crystal & symmetry & functional & remark & result \\
\hline
rhombohedral RuNi & R-3m & DFT (PBE) & - & cell volume V (hexagonal axes) 74.98 Å³; number of formula units Z 3 \\
calcite-type zinc(II) carbonate & - & vdW-DF2 & - & cell volume V (hexagonal axes) 306.9 Å³; number of formula units Z 6 \\
rhombohedral FeAlO3 & R-3 & PBE+U & - & cell volume (hexagonal axes) 288.9 Å³; number of formula units Z 6 \\
rhombohedral CaLa2SnO6 & R3 & DFT-LDA & - & volume of the unit cell (hexagonal axes, Z = 3) 418.6 Å³; volume per atom 13.95 Å³ \\
hexagonal CsZr28Se30 & P-6 & DFT (r2SCAN) & - & unit cell volume 1250 Å³; number of formula units Z 1 \\
CaIr6Ge3Si & P-6m2 & DFT (r2SCAN) & - & unit cell volume (Z = 1) 169.2 Å³ \\
TlAgSe & Pnma & DFT (r2SCAN) & - & volume of the conventional unit cell (Z = 4) 297.2 Å³ \\
monoclinic Mg2NiGe & P2_1/m & DFT (r2SCAN) & - & cell volume V (8 atoms) 132.3 Å³; volume per atom 16.54 Å³ \\
cubic NbTa2 & Fd-3m & DFT-LDA & - & volume of the unit cell 432.0 Å³; number of formula units Z 8 \\
cubic HfSb & P2_13 & DFT (r2SCAN) & - & unit cell volume (Z = 4) 176.6 Å³ \\
trigonal InSc5N5Sb & P3m1 & rVV10 & - & cell volume 203.9 Å³; number of formula units Z 1 \\
orthorhombic CaRu2Ge2 & Fddd & DFT (r2SCAN) & - & cell volume V 778.8 Å³; number of atoms in the cell 40 \\
monoclinic La3Co2Ga4 & C2/m & DFT (r2SCAN) & - & volume of the conventional unit cell 391.3 Å³; number of atoms in the cell 18 \\
rhombohedral TiGaCl6 & R3 & DFT-LDA & - & volume of the conventional unit cell (hexagonal axes, Z = 3) 525.7 Å³ \\
Co8Au & I4/mmm & DFT (PBEsol) & - & unit cell volume (Z = 2) 201.3 Å³ \\
MnNiGe & F-43m & DFT (r2SCAN) & - & conventional cell volume 173.8 Å³; number of atoms in the cell 12; volume per atom 14.48 Å³ \\
monoclinic ScAlIn2O6 & Cm & DFT (r2SCAN) & - & conventional cell volume 237.6 Å³; number of atoms in the cell 20 \\
L12 PdAu3 & Pm-3m & DFT (PBE) & - & unit cell volume (Z = 1) 69.76 Å³; volume per atom 17.44 Å³ \\
AgCu2AsSe4 & I-42m & DFT (r2SCAN) & - & volume of the unit cell 364.2 Å³; number of atoms in the cell 16 \\
KTiSn2O6 & Amm2 & DFT (PBE) & - & unit cell volume (Z = 2) 406.8 Å³ \\
tetragonal barium thorium oxide & I4/mcm & hybrid DFT (HSE06) & - & unit cell volume 365.4 Å³; number of atoms in the cell 20 \\
tetragonal TaRu3 & I4/mmm & SCAN+rVV10 & - & unit cell volume 114.6 Å³; number of atoms in the cell 8; volume per atom 14.32 Å³ \\
orthorhombic Ru5RhAl6 & Cmmm & vdW-DF3-opt1 & - & volume of the conventional unit cell (Z = 2) 318.0 Å³ \\
C24H56BiI9N4 & P-1 & hybrid DFT (HSE06) & doubtful: the cell may not be fully relaxed & cell volume (Z = 1) 1304 Å³ \\
trigonal CS2O3F2 & P3_121 & r2SCAN+rVV10 & - & unit cell volume (24 atoms) 319.9 Å³; volume per atom 13.33 Å³ \\
Pd2AuAgSn4 & P-3m1 & OFR2 & - & cell volume V (Z = 1) 168.2 Å³ \\
tetragonal ScZr4Pd5Pt10 & P4/mmm & revTPSS & - & conventional cell volume 316.0 Å³; number of formula units Z 1 \\
trigonal In3Al3NP5 & P3m1 & DFT (r2SCAN) & - & volume of the unit cell 255.8 Å³; number of formula units Z 1 \\
1T-hafnium(IV) selenide & - & PBE+D3(BJ) & - & conventional cell volume (3 atoms) 72.63 Å³ \\
trigonal tellurium & P3_121 & SevenNet-l3i5 (machine-learned potential) & - & unit cell volume (3 atoms) 106.2 Å³ \\
wurtzite indium monoarsenide & P6_3mc & DFT (PBE) & - & unit-cell volume (4 atoms) 117.9 Å³ \\
elpasolite cesium lithium yttrium bromide & - & hybrid DFT (HSE06) & - & unit cell volume 1381 Å³; number of formula units Z 4; volume per atom 34.52 Å³ \\